[drift-diffusion with the PBEsol/HSE06 barrier] SiO₂(0.7 nm)/HfO₂(1.8 nm)/HfN structure having 1 Al and 1 Sc in its capping plane, 3 atom(s) missing from its oxygen plane and 4 missing from its contact plane: threshold voltage = 0.479 V
[drift-diffusion with the PBEsol/HSE06 barrier] TiN gate on 2.1-nm-thick HfO₂ and 0.5-nm-thick SiO₂ with 3 oxygen-plane and 4 contact-plane vacancies, a capping plane containing 1 Al and 2 Zr, and a second plane containing 1 C: threshold voltage = 0.616 V, channel charge = 1.43 10¹²/cm²
[r2SCAN] NbN gate on 1.8-nm-thick HfO₂ and 1-nm-thick SiO₂ with 1 magnesium atom(s) in the capping plane, 2 nitrogen atom(s) in the oxygen plane and 2 vacant site(s) in the second plane: threshold voltage = -0.00669 V, log10 of the gate leakage = -4.31 A/cm², effective work function = 4.21 eV
[drift-diffusion with the PBEsol barrier (HSE06 oxide band edges)] TiC on 1.8 nm HfO2 and 0.7 nm SiO2, cap plane with 1 Al, oxygen plane with 2 N, contact plane with 4 Al: threshold voltage = 0.314 V, channel charge = 5.79 10¹²/cm²